* Sr3Rh4Cu2 in C2/m, monoclinic: r2SCAN meta-GGA mean Bader charge (Sr) 1.32 e, mean Bader charge (Rh) -0.85 e, mean Bader charge (Cu) -0.26 e
* MgAg5 in P-62m: r2SCAN meta-GGA permittivity at 633 nm (ε1) -21, permittivity at 633 nm (ε2) 5.1
* TmRu3B2 in P6/mmm, hexagonal: r2SCAN meta-GGA colour CIELAB (L*) 75, colour CIELAB (a*) 10, colour CIELAB (b*) 4, colour CIELAB (C*) 11
* Cs2KMoBrF5 in I4mm, -1.5% biaxial strain in the (001) plane: DFT (PBEsol) lowest optical phonon at the zone centre (negative if imaginary) 52.68 cm⁻¹
* rhombohedral Ni3Se2(10-11) on top of C-type Gd2O3(110): r2SCAN+rVV10 (remark: this method failed a lab check: work of separation) work of separation 0.86 J/m²
* CaPd(BO3)2 in R-3, rhombohedral: r2SCAN meta-GGA rms displacement along one axis at 298 K (Ca) 0.079 Å, rms displacement along one axis at 298 K (Pd) 0.056 Å, rms displacement along one axis at 298 K (B) 0.071 Å, rms displacement along one axis at 298 K (O) 0.081 Å
* MgGa in Cmcm: r2SCAN meta-GGA field gradient Vzz (Mg) -0.91 ×10²¹ V/m², field gradient's asymmetry (Mg) 0.11, quadrupole coupling size (Mg) 4.36 MHz, highest NQR line (Mg) 1.30 MHz, field gradient Vzz (Ga) 5.41 ×10²¹ V/m², field gradient's asymmetry (Ga) 0.17
* Y3Au4In2 in Amm2, orthorhombic: r2SCAN meta-GGA bulk modulus 95 GPa
* Cu2BiInSe4 in I-42m, tetragonal: HSE06 hybrid DFT calculated smallest direct gap 1.624 eV, median energy of the optical transitions 4.563 eV
* anorthite (CAS2) in P-1, triclinic, N_O, Wyckoff 2i, x = 0.01, y = 0.07, z = 0.33, growth conditions giving the defect its lowest formation energy: r2SCAN with HSE06 band edges formation energy with Fermi level in mid gap 2.43 eV
* VRhAs, (100) film, about 12 Å thick, with Bi for the outermost As: r2SCAN meta-GGA density of states within about 0.2 eV of the Fermi level 0.654 states/eV per atom, spin polarisation near the Fermi level 9.46 %, largest spin moment on one atom 1.863 μB
* VMo2NbSe8 in P-6m2, hexagonal, neutral H_i, supercell size: 36 atoms: rVV10 density of states within about 0.4 eV of the Fermi level 0.346 states/eV per atom, spin polarisation near the Fermi level -2.19 %, net spin moment of the cell 1.491 μB, largest spin moment on one atom 0.424 μB
* NbFe2Ir in P4/mmm, tetragonal: r2SCAN+SOC orbital moments (spins along c, Fe) 0.051 μB, orbital moments (spins along a, Fe) 0.079 μB
* Ca8Mg in I4/mmm, tetragonal: r2SCAN meta-GGA states at the Fermi level 1.05 per eV per atom
* YScO2Se in P21/m, Mg on Y's site: DD-RSH-CAM (remark: further charges may be stable) transition level above valence band (0/-1) 0.59 eV, transition level below conduction band (0/-1) 3.24 eV
* IrSb in F-43m, cubic: HSE06 hybrid DFT (remark: doubtful: it includes the strain energy of another functional's geometry) energy of formation 0.19 eV per atom
* Cu2BeSiTe4 in I-42m, tetragonal, at T = 300 K: r2SCAN+rVV10 frequency below which heat is carried (50%) 39 cm-1, frequency below which heat is carried (90%) 81 cm-1
* Ti4WCo5 in P4/mmm, tetragonal: r2SCAN meta-GGA log moment slope with log volume 1.64, hydrostatic bulk modulus 178 GPa
* MnAu8Zn2 in C2/m, monoclinic: r2SCAN meta-GGA mean Bader charge (Mn) 1.09 e, mean Bader charge (Au) -0.31 e, mean Bader charge (Zn) 0.68 e
* TiNb3N4 in Pm-3m, cubic, Ti 2p core level, reference: titanium, in space group 194: r2SCAN meta-GGA binding energy from the Fermi level 454.69 eV, binding energy shift 0.89 eV, initial state part of the shift 1.17 eV, screening part of the shift -0.28 eV
* orthorhombic NiSi(001) on top of monoclinic Y2MoO6(110): r2SCAN+rVV10 (remark: this method failed a lab check: work of separation) work of separation 1.02 J/m²
* Ni2MoGe2Si4 in C222, orthorhombic, in the unit cell of Ti2MoGe2Si4: DFT-LDA density of states within about 0.2 eV of the Fermi level 0.586 states/eV per atom
* LaYAgSn in F-43m, cubic: r2SCAN meta-GGA net moment 0.23 μB per atom
* Ag2Sb2S5 in P-1, triclinic: r2SCAN meta-GGA electrons per atom (filled shells, Ag 4d) 9.8, band centre from the valence band top (filled shells, Ag 4d) -3.58 eV, electrons per atom (filled shells, Sb 5s) 1.9, band centre from the valence band top (filled shells, Sb 5s) -8.65 eV, electrons per atom (filled shells, Sb 5p) 2.4, electrons per atom (filled shells, S 3p) 4.6